Computed values

Q: What does HISS give for the (0001) surface of Ta5Mo2 in R-3m (6.5 Å film) (remark: doubtful: it includes the strain energy of another functional's geometry)?
A: The surface energy γ is 3.98 J/m^2.

Q: What does DFT-r2SCAN give for the (110) surface of ThScPt2 in Fm-3m?
A: The surface energy γ is 0.81 J/m^2.

Q: What does DFT-r2SCAN give for a (11-20)-oriented trigonal Lu2Pd3Ga surface in P-3m1?
A: The surface energy γ is 1.12 J/m^2.

Task: estimate the DFT-r2SCAN result for a (112)-oriented tetragonal Sr2Mn2ZnAs2O2 surface in I4/mmm (remark: perhaps lowered by a distortion).
Answer: surface energy γ 1.67 J/m^2

Q: What does DFT-PBEsol give for a (100)-oriented tetragonal Y4CS3 surface in I4/mmm (10.8 Å thick film)?
A: The surface energy γ is 0.71 J/m^2.

Task: estimate the optPBE-vdW result for a (110)-oriented orthorhombic PdAu3In surface in Cmcm (8.0 Å thick film) (remark: doubtful: it includes the strain energy of another functional's geometry).
Answer: surface energy γ 1.09 J/m^2

Q: What does MACE-MPA-0 (machine-learned potential) give for the (100) surface of Zr3TiN4 in I4/mmm (9.0 Å film)?
A: The surface energy γ is 1.35 J/m^2.

Q: What does DFT-r2SCAN give for a (100)-oriented triclinic Ag2HgSnTeSe3 surface in P1?
A: The surface energy γ is 0.23 J/m^2.

Q: What does DFT-PBEsol give for the (110) surface of Nb2WMo in P4/mmm (6.8 Å film)?
A: The surface energy γ is 3.04 J/m^2.

Q: What does DFT-r2SCAN give for a (100)-oriented tetragonal Ti3Ge surface in I-4 (Ti-terminated, with Ge and Ti beneath)?
A: The surface energy γ is 1.89 J/m^2.

Q: What does DFT-r2SCAN give for a (010)-oriented monoclinic Rb2H2Te surface in C2/c (5.9 Å thick film)?
A: The surface energy γ is 0.19 J/m^2.

Task: estimate the r2SCAN+rVV10 result for a (11-26)-oriented rhombohedral TiNb3Te3I5 surface in R3m.
Answer: surface energy γ 0.45 J/m^2

Task: estimate the r2SCAN+rVV10 result for a (001)-oriented triclinic CsAlWSi2N5 surface in P1.
Answer: surface energy γ 0.10 J/m^2

Task: estimate the r2SCAN+rVV10 result for a (410)-oriented orthorhombic HgCdTe2 surface in Pnma.
Answer: surface energy γ 0.30 J/m^2

Task: estimate the DFT-r2SCAN result for the (001) surface of TaOs8C in Cmcm.
Answer: surface energy γ 2.81 J/m^2

Q: What does DFT-r2SCAN give for a (11-2)-oriented monoclinic La2Y3TaWO12 surface in C2?
A: The surface energy γ is 0.96 J/m^2.